Computed values

hexagonal molybdenum manganese silicide (Mo2Mn3Si) in P63/mmc by r2SCAN => volume per atom 13.0 Å³/atom
ZB InP, -2% uniaxial strain along [111] by PBEsol => lowest zone-center optical phonon frequency (negative if imaginary) 298.6 cm⁻¹